Calculated properties

[r2SCAN] Co2Hf3In3 [P-62m]: lightness (L*) = 80, a* value = -1, CIELAB b* = 3, CIELAB chroma = 4
[vdW-DF2] O6PPtTl [P312], at the lattice parameters of TlPtAsO6: density of states N(E) averaged over approximately E_F ± 0.2 eV = 0.188 states/eV per atom
[HSE12] GeMn2 [P6_3/mmc] (remark: doubtful; without LO-TO splitting): ω_max(Γ) = 214 cm^-1
[r2SCAN] O6Sc5 [C2/m]: magnetization M = 0.00 μB per atom
[HSE06 + spin-orbit coupling] Hg0.3125Cd0.25Mg0.4375S/MgS0.9375Te0.0625 on GaAs(001): conduction band offset of MgS0.9375Te0.0625 with respect to Hg0.3125Cd0.25Mg0.4375S = 1.368 eV, valence band offset of Hg0.3125Cd0.25Mg0.4375S with respect to MgS0.9375Te0.0625 = 0.080 eV, computed band gap E_g of Hg0.3125Cd0.25Mg0.4375S = 2.183 eV, computed band gap E_g of MgS0.9375Te0.0625 = 3.631 eV
[PBEsol] B2 CoGa [Pm-3m], at 9 GPa: elastic constant C44 = 145.0 GPa, ν_VRH = 0.338, longitudinal wave velocity of the polycrystalline aggregate = 6.097 km/s, S-wave velocity of the polycrystalline material = 3.015 km/s, θ_D from the mean sound velocity = 453.1 K
[r2SCAN] In4La5Mg [P4/mmm]: spin polarization at E_F = -12 %
[r2SCAN + spin-orbit coupling] AgCuHgS4Si [I-4], negative charge carriers (e⁻) (remark: The undoped crystal's own electrons and holes change the coefficient by 10 μV/K or more up to 10¹⁸ per cm³ at 900 K, and the second set's often at heavier doping and lower temperature too. Those values hang on the gap, and on giving electrons and holes the same relaxation time. r2SCAN usually makes a gap too narrow. HSE06 gives these bands a gap of 1.45 eV): (PF/τ)_max (300 K, abs(S) ≥ 100 μV/K) = 1.7 ×10¹⁰ W/(m K² s), (PF/τ)_max (600 K, abs(S) ≥ 100 μV/K) = 5.7 ×10¹⁰ W/(m K² s), (PF/τ)_max (900 K, abs(S) ≥ 100 μV/K) = 30 ×10¹⁰ W/(m K² s)
[r2SCAN] BaO24P6Sn4 [R-3]: K/G = 1.30, longitudinal sound velocity = 5.79 km/s, transverse sound velocity = 3.57 km/s, average sound speed v_avg = 3.94 km/s, T_D = 491 K, minimum lattice thermal conductivity = 1.3 W/m·K
[r2SCAN] CaHgSe2 [Pnnm]: magnetization M = 0.00 μB per atom
[PET-OMat-S (machine-learned potential)] BaNiS3 [P6_3/mmc]: volume = 22.0 Å3/atom
[r2SCAN] C2La6NS3 [C2/m]: imaginary part of the interband dielectric function at 0.5 eV = 0.79, imaginary part of the interband dielectric function at 0.75 eV = 0.24, imaginary part of the interband dielectric function at 1 eV = 1.5, imaginary part of the interband dielectric function at 1.25 eV = 3.8, imaginary part of the interband dielectric function at 1.5 eV = 4.9, imaginary part of the interband dielectric function at 2 eV = 3.9
[r2SCAN+rVV10] Ag6S8TaV [P-4m2]: B_0 = 26 GPa
[r2SCAN] Au2MgMn [Fm-3m]: elastic stiffness C11 = 123 GPa, elastic stiffness C12 = 98.0 GPa, elastic stiffness C44 = 64.2 GPa
[r2SCAN] Ba2Gd2O5 [P4mm]: E_above_hull = 105 meV per atom, cohesive energy per atom = 6.14 eV atom⁻¹, D_calc = 6.52 g/cm³
[r2SCAN] EuTl3 [Pm-3m]: absolute local spin moment on Eu including SOC = 6.87 Bohr magnetons
[r2SCAN] B4Co2Ta [Immm] (remark: metallic, and in good metals electrons carry most of the heat): carrier thermal conductivity at 300 K according to the Wiedemann–Franz law = 89 W/m·K, K/G = 1.47, longitudinal sound velocity = 7.84 km/s, transverse sound velocity = 4.68 km/s, average sound speed v_avg = 5.18 km/s, T_D = 761 K, minimum lattice thermal conductivity = 2.3 W/m·K
[r2SCAN] Sc2Mg2Rh [I4/mmm]: elastic stiffness C11 = 108 GPa, elastic stiffness C12 = 42.5 GPa, elastic stiffness C13 = 49.3 GPa, elastic stiffness C33 = 76.4 GPa, elastic stiffness C44 = 53.3 GPa, elastic stiffness C66 = 18.4 GPa
[r2SCAN] CaLa2Zn [P4/mmm]: ħω_p (intraband, unscreened) = 2.94 eV, lowest plasmon excitation energy = 10.68 eV, −ε_1/ε_2 at 633 nm = 0.61, opaque-surface solar absorptance α_sol = 36 %, daylight transmittance of a 10 nm film = 32 %, spectral width of the hyperbolic regime = 0.00 eV
[r2SCAN] ordered LaGa2.5Al1.5 [Ibam]: plasma frequency = 3.73 eV, Fermi velocity v_F (rms) = 5.74 ×10⁵ m/s, product of resistivity and mean free path = 22.3 ×10⁻¹⁶ Ω m², ω_p,min = 2.90 eV, maximum plasma frequency = 4.31 eV, resistivity–mean free path product along the best axis = 17.4 ×10⁻¹⁶ Ω m²
[r2SCAN] FGdSe [P4/nmm], 155Gd Mössbauer parameters: Gd isomer shift relative to the SmPd3 source = 0.62 mm/s, Gd quadrupole coupling constant = 2.76 mm/s, V_zz at the Gd nucleus = 6.27 ×10²¹ V/m², electric field gradient asymmetry η at the gadolinium nucleus = 0.00
[r2SCAN+rVV10 with HSE06 band edges] Ba2Se4Si [P2_1/m], Va_{Se}, Wyckoff position 4f (0.01, 0.51, 0.28), growth conditions most favorable for the defect (remark: further charges may be stable): ΔH_f (E_F = E_VBM + E_g/2) = 1.30 eV
[HSE06 + spin-orbit coupling] B2 IrSc: intrinsic conductivity per unit relaxation time (σ/τ) at T = 300 K = 100 ×10¹⁸ per Ω m s, intrinsic conductivity per unit relaxation time (σ/τ) at T = 600 K = 110 ×10¹⁸ per Ω m s, intrinsic conductivity per unit relaxation time (σ/τ) at T = 900 K = 120 ×10¹⁸ per Ω m s
[r2SCAN+rVV10] KO8P2Ta [C2/m]: shear modulus = 29 GPa, E = 69 GPa